Calculated properties

At the r2SCAN with HSE06 band edges level, Ta-site Ni (NiTa) in double perovskite Sr2InTaO6 shows a transition level above valence band (+2/+1) of 0.81 eV, a transition level below conduction band (+2/+1) of 5.04 eV, a transition level above valence band (0/-1) of 1.24 eV, a transition level below conduction band (0/-1) of 4.61 eV, a transition level above valence band (-1/-2) of 2.79 eV and a transition level below conduction band (-1/-2) of 3.06 eV.

At the HSE level, N-site S (SN) in NH4CsF2 [Pnma] shows a transition level above valence band (+1/-1) of 5.02 eV and a transition level below conduction band (+1/-1) of 2.70 eV.

According to HSE, the Cl-vacancy pair (ClS–VS) in molybdenite (MoS2) [P6_3/mmc] (remark: Cl_S–v_S(+1) has its parts in two layers) has a transition level above valence band (+1/0) of 0.22 eV and a transition level below conduction band (+1/0) of 1.21 eV.

According to r²SCAN, the Li-H pair (Li_Mg–H_i) in MgO has a transition level above valence band (0/-2) of 4.81 eV.

At the DD-RSH-CAM level, S vacancy in La3ZnAlS7 [P63] (site 6c at 0.1 0.58 0.27) (remark: further charges may be stable) shows a transition level above valence band (+2/0) of 2.36 eV and a transition level below conduction band (+2/0) of 1.32 eV.

According to PBE0, the O-H pair (O_N–H_i) in sinoite (Si2N2O) (remark: O_N–H_i(+2) is lower with its parts further apart) has a transition level above valence band (+2/0) of 2.31 eV.

At the r²SCAN level, the La-Si pair (LaHf–SiHf) in baddeleyite-type HfO2 shows a transition level above valence band (0/-1) of 0.65 eV.

According to HSE, Co on Ta's site in amorphous Ta2O5 (mean over sites) (remark: this method failed its lab check; a learned potential made the glass; often metastable; the carrier often lies away from the defect) has a transition level above valence band (-3/-4) of 4.93 eV and a transition level below conduction band (-3/-4) of -0.05 eV.

At the HSE level, La-site Pm (PmLa) in La5O2NS4 [C2/m] (site 4i at 0.08 0 0.59) (remark: 4f levels left out) shows a transition level above valence band (+1/0) of 0.12 eV and a transition level below conduction band (+1/0) of 2.15 eV.

At the r2SCAN+rVV10 with HSE06 band edges level, H at an interstitial site (H_i) in ordered Hg0.5Cd0.5S [Pmn2_1] shows a transition level above valence band (+1/0) of 1.23 eV and a transition level below conduction band (+1/0) of 0.01 eV.

According to HSE, H vacancy in CuC3NH4I [P-1] (site 2i at 0.27 0.42 0.03) has a transition level above valence band (0/-1) of 1.55 eV and a transition level below conduction band (0/-1) of 0.48 eV.

At the HSE level, B on C's site next to interstitial H in 4H-SiC [P63mc] (remark: at or just beyond a band edge in HSE06) shows a transition level above valence band (+1/0) of -0.06 eV and a transition level below conduction band (+1/0) of 3.20 eV.

According to r2SCAN with HSE06 band edges, S on P's site in Li3P7 [P212121] (site 4a at 0.03 0.93 0.23) (remark: further charges may be stable) has a transition level above valence band (+1/-1) of 1.47 eV and a transition level below conduction band (+1/-1) of 1.07 eV.

At the r2SCAN with HSE06 band edges level, Sc-site Mg (MgSc) in ordered Sc0.125Ga0.875N [Cm] (remark: further charges may be stable) shows a transition level above valence band (0/-1) of 0.68 eV and a transition level below conduction band (0/-1) of 2.70 eV.

At the r2SCAN with HSE06 band edges level, Cs vacancy in CsLiCN2 [P2/c] (remark: further charges may be stable) shows a transition level above valence band (0/-1) of 0.73 eV and a transition level below conduction band (0/-1) of 3.28 eV.

At the HSE level, Mg on Cu's site in 2H-CuScO2 [P63/mmc] shows a transition level above valence band (+1/0) of 2.64 eV, a transition level below conduction band (+1/0) of 1.03 eV, a transition level above valence band (0/-1) of 2.75 eV and a transition level below conduction band (0/-1) of 0.92 eV.

According to HSE, the Mg vacancy (VMg) in ordered Mg0.5Zn0.5Se [Pmn2_1] (remark: further charges may be stable) has a transition level above valence band (+2/0) of 0.74 eV, a transition level below conduction band (+2/0) of 2.27 eV, a transition level above valence band (0/-1) of 1.11 eV, a transition level below conduction band (0/-1) of 1.90 eV, a transition level above valence band (-1/-2) of 1.18 eV and a transition level below conduction band (-1/-2) of 1.83 eV.

At the r2SCAN+rVV10 with HSE06 band edges level, Al-site Si (SiAl) in CuHg2AlSe4 [I-4] shows a transition level above valence band (+1/0) of 0.87 eV and a transition level below conduction band (+1/0) of 0.00 eV.

According to r2SCAN with HSE06 band edges, the O vacancy (VO) in CaTe2O5 [P2_1/c] (site 4e at 0.48 0.61 0.09) (remark: further charges may be stable) has a transition level above valence band (+2/0) of 2.30 eV and a transition level below conduction band (+2/0) of 2.41 eV.

At the HSE level, the Zn-Zn pair (ZnIn–ZnIn) in InP (remark: the host may rearrange around Zn_In–Zn_In(0)) shows a transition level above valence band (0/-2) of 0.24 eV and a transition level below conduction band (0/-2) of 1.11 eV.

According to HSE, Mg on Al's site next to interstitial H in α-Al2O3 [R-3c] has a transition level above valence band (+2/0) of 0.41 eV, a transition level below conduction band (+2/0) of 7.70 eV, a transition level above valence band (0/-2) of 6.02 eV and a transition level below conduction band (0/-2) of 2.08 eV.

According to r2SCAN with HSE06 band edges, the O vacancy (VO) in Bi2WO6 [Aea2] (site 8b at 0.23 0.25 0.71) (remark: further charges may be stable; By its imaginary polar vibration the perfect crystal would distort at 0 K, and these numbers are for the undistorted form) has a transition level above valence band (+2/0) of 2.73 eV and a transition level below conduction band (+2/0) of 0.57 eV.

According to HSE, a Se-on-Si antisite (SeSi) in SiSe2 [P2_1/c] (site 4e at 0.34 0.15 0.72) (remark: further charges may be stable) has a transition level above valence band (+2/0) of 0.54 eV, a transition level below conduction band (+2/0) of 2.54 eV, a transition level above valence band (0/-1) of 2.04 eV, a transition level below conduction band (0/-1) of 1.04 eV, a transition level above valence band (-1/-2) of 2.49 eV and a transition level below conduction band (-1/-2) of 0.60 eV.

According to r2SCAN+rVV10 with HSE06 band edges, In-site Sn (SnIn) in tetragonal AgInSe2 (remark: further charges may be stable) has a transition level above valence band (+1/0) of 0.92 eV and a transition level below conduction band (+1/0) of 0.01 eV.